{"compound": "CsRbLi2Se2", "space_group": "#99", "method": "optB88-vdW", "cell volume (6 atoms) [Å³]": 167.8, "volume per atom [Å³]": 27.97}
{"compound": "ZrTiN2", "space_group": "#187", "method": "DFT (PBEsol)", "cell volume [Å³]": 42.21, "number of formula units Z": 1}
{"compound": "cubic CsPbBr3", "method": "CHGNet 0.3.0 (machine-learned potential)", "cell volume [Å³]": 219.0, "number of formula units Z": 1}
{"compound": "SrAuZn2Ge", "space_group": "#42", "method": "MACE-MPA-0 (machine-learned potential)", "cell volume [Å³]": 424.5, "number of formula units Z": 4}
{"compound": "IrRhZnAl", "space_group": "#216", "method": "r²SCAN-L", "cell volume [Å³]": 217.1, "number of atoms in the cell": 16}
{"compound": "RbF", "space_group": "#216", "method": "DFT (PBEsol)", "cell volume (8 atoms) [Å³]": 234.4}
{"compound": "Hf6Mn16GeSi6", "space_group": "#160", "method": "DFT (PBE)", "cell volume (hexagonal axes) [Å³]": 1175, "number of formula units Z": 3}
{"compound": "SrB2C2", "space_group": "I4/mcm", "method": "r2SCAN meta-GGA", "cell volume (Z = 4) [Å³]": 237.0}
{"compound": "Tl2CuCl3F", "space_group": "#71", "method": "r²SCAN+U", "cell volume [Å³]": 337.4, "number of atoms in the cell": 14, "volume per atom [Å³]": 24.10}
{"compound": "K2USbO6", "space_group": "Fm-3m", "method": "r²SCAN+U", "cell volume [Å³]": 567.6, "number of atoms in the cell": 40}
{"compound": "Ti4NiAl5", "space_group": "#123", "method": "r2SCAN meta-GGA", "cell volume (10 atoms) [Å³]": 151.8, "volume per atom [Å³]": 15.18}
{"compound": "Zr3TiPt4Pd8", "space_group": "#139", "method": "GAM", "cell volume (32 atoms) [Å³]": 526.8, "volume per atom [Å³]": 16.46}
{"compound": "ScInAl2O6", "space_group": "#146", "method": "DFT (PBE)", "cell volume (hexagonal axes, Z = 3) [Å³]": 309.1, "volume per atom [Å³]": 10.30}
{"compound": "Ba2TaSe2S2", "space_group": "#139", "method": "r²SCAN+rVV10", "cell volume [Å³]": 377.9, "number of atoms in the cell": 14, "volume per atom [Å³]": 26.99}
{"compound": "TaMoB", "space_group": "Cmcm", "method": "r2SCAN meta-GGA", "cell volume [Å³]": 153.2, "number of atoms in the cell": 12, "volume per atom [Å³]": 12.77}
{"compound": "LuSr2VO6", "space_group": "#123", "method": "DFT (PBE)", "cell volume [Å³]": 135.7, "number of formula units Z": 1}
{"compound": "BaTa2O6", "space_group": "P-62c", "method": "DFT (PBE)", "cell volume (Z = 2) [Å³]": 292.9}
{"compound": "Y2Cu4Bi5", "space_group": "#139", "method": "DFT (PBEsol)", "cell volume (Z = 2) [Å³]": 497.3}
{"compound": "CsVWO6", "space_group": "#9", "method": "HSE06 hybrid DFT", "cell volume [Å³]": 529.9, "number of atoms in the cell": 36}
{"compound": "CsNa2TaS4", "space_group": "#121", "method": "MACE-MPA-0 (machine-learned potential)", "cell volume [Å³]": 491.7, "number of formula units Z": 2}
{"compound": "Hf4AgSi4", "space_group": "#12", "method": "r2SCAN meta-GGA", "cell volume [Å³]": 306.4, "number of atoms in the cell": 18}
{"compound": "Ga3B4N4P3", "space_group": "R3m", "method": "r²SCAN+rVV10", "cell volume (hexagonal axes) [Å³]": 472.7, "number of atoms in the cell": 42}
{"compound": "Cd6HgS6Se", "space_group": "#160", "method": "HSE06 hybrid DFT", "cell volume (hexagonal axes, 42 atoms) [Å³]": 1093, "volume per atom [Å³]": 26.03}
{"compound": "MgPt5Al2", "space_group": "#139", "method": "r2SCAN meta-GGA", "cell volume [Å³]": 237.2, "number of formula units Z": 2}